1. In2Al2As3P in R3m: r²SCAN lowest optical phonon at the zone centre (negative if imaginary) 45.04 cm⁻¹
2. double perovskite Ca2MnWO6: r2SCAN+U elastic constant (C46) -0.4 GPa
3. IrPdCuAl in F-43m, -0.5% uniaxial strain along [110]: MACE-MPA-0 (machine-learned potential) volume 13.6 Å³ per atom
4. PdB2S4O16 in P-1: r2SCAN+rVV10 highest phonon frequency 1419 cm-1, highest longitudinal phonon frequency at gamma 1417 cm-1, mean phonon frequency 583 cm-1, Debye temperature of the mean phonon frequency 1118 K, widest phonon gap 166 cm-1, zero point energy 108.4 meV/atom